| Formula | Space group | Method | Result |
|---|---|---|---|
| PuIn2FeO8 | Cmmm, orthorhombic | r2SCAN+U | cell volume per atom 12.7 Å³/atom |
| Sn4Pt3RhSr2 | P-4m2, tetragonal | r²SCAN | ε_2^inter(3 eV) 6.1; ε_2^inter(5 eV) 6.6 |
| RhMg2LaBa | P4/mmm, tetragonal | r²SCAN | average Bader charge of Ba 0.86 e; average Bader charge of La 0.89 e; average Bader charge of Mg 0.91 e; average Bader charge of Rh -3.57 e |
| Cd2SbAs3 | C2, monoclinic | HSE | calculated minimum direct energy gap 1.38 eV |